Within r2SCAN meta-GGA, Mn₁₂N₅ in #162 is found to have a PDOS(E_F) of manganese 3d orbitals per eV per atom of Mn of 0.49 and a PDOS(E_F) of nitrogen 2p orbitals per eV per atom of N of 0.090.
Within r2SCAN meta-GGA, Hf5Mn4Pt in P4/mmm is found to have a PDOS(E_F) of hafnium 5d orbitals per eV per atom of Hf of 0.60, a PDOS(E_F) of manganese 3d orbitals per eV per atom of Mn of 0.81 and a PDOS(E_F) of platinum 5d orbitals per eV per atom of Pt of 0.17.
Within r²SCAN+rVV10, BaPdBi₃ in #31 is found to have a PDOS(E_F) of barium 5d orbitals per eV per atom of Ba of 0.29, a PDOS(E_F) of palladium 4d orbitals per eV per atom of Pd of 0.27, a PDOS(E_F) of bismuth 6s orbitals per eV per atom of Bi of 0.047 and a PDOS(E_F) of bismuth 6p orbitals per eV per atom of Bi of 0.55.
Within r2SCAN meta-GGA, Hf₂Cu₂Al in #127 is found to have a PDOS(E_F) of hafnium 5d orbitals per eV per atom of Hf of 0.85, a PDOS(E_F) of copper 3d orbitals per eV per atom of Cu of 0.12 and a PDOS(E_F) of aluminum 3p orbitals per eV per atom of Al of 0.17.